compound, space group, method, "frequency of the highest optical mode at Γ calculated with the HSE06 hybrid functional, neglecting LO–TO splitting [cm⁻¹]", IR intensity of the strongest mode (HSE06) [km/mol per formula unit], HSE06 total integrated infrared absorption intensity per unit volume [km/mol per Å³], HSE06 IR intensity ratio I_max/ΣI [%], frequency ω of the mode with the highest IR intensity at the HSE06 level [cm⁻¹]
La2CoGaO6, R-3, HSE, 745, 1975, 78.05, 22, 421